Computed values

According to r2SCAN meta-GGA, HfNiCuAl (space group P6₃mc, #186) has a N_5d(EF) of Hf in states/(eV·Hf atom) of 1.00, a N_3d(EF) of Ni in states/(eV·Ni atom) of 0.64, a N_3d(EF) of Cu in states/(eV·Cu atom) of 0.17 and a N_3p(EF) of Al in states/(eV·Al atom) of 0.40.
At the r2SCAN meta-GGA level, TiV₂P (space group Cmcm, #63) shows a N_3d(EF) of Ti in states/(eV·Ti atom) of 0.51, a N_3d(EF) of V in states/(eV·V atom) of 0.71 and a N_3p(EF) of P in states/(eV·P atom) of 0.031.
According to r2SCAN meta-GGA, Pd₂Si (space group Pnma, #62) has a N_4d(EF) of Pd in states/(eV·Pd atom) of 0.11 and a N_3p(EF) of Si in states/(eV·Si atom) of 0.25.
According to r2SCAN meta-GGA, Mg₄Rh₅Ge (space group P4/mmm, #123) has a N_4d(EF) of Rh in states/(eV·Rh atom) of 0.43, a N_4s(EF) of Ge in states/(eV·Ge atom) of 0.016 and a N_4p(EF) of Ge in states/(eV·Ge atom) of 0.14.
According to r2SCAN meta-GGA, Ca2GaAl3 (space group R-3m) has a N_3d(EF) of Ca in states/(eV·Ca atom) of 0.37, a N_4s(EF) of Ga in states/(eV·Ga atom) of 0.051, a N_4p(EF) of Ga in states/(eV·Ga atom) of 0.34 and a N_3p(EF) of Al in states/(eV·Al atom) of 0.32.
According to r2SCAN meta-GGA, ScNi9Sn2 (space group P4/mmm) has a N_3d(EF) of Sc in states/(eV·Sc atom) of 0.13, a N_3d(EF) of Ni in states/(eV·Ni atom) of 0.68, a N_5s(EF) of Sn in states/(eV·Sn atom) of 0.034 and a N_5p(EF) of Sn in states/(eV·Sn atom) of 0.18.
At the r2SCAN meta-GGA level, Li2Pr2Ge3 (space group Cmcm) shows a N_5d(EF) of Pr in states/(eV·Pr atom) of 0.30, a N_4s(EF) of Ge in states/(eV·Ge atom) of 0.007 and a N_4p(EF) of Ge in states/(eV·Ge atom) of 0.14.
According to r2SCAN meta-GGA, Ca5Mg (space group P4/mmm) has a N_3d(EF) of Ca in states/(eV·Ca atom) of 0.84.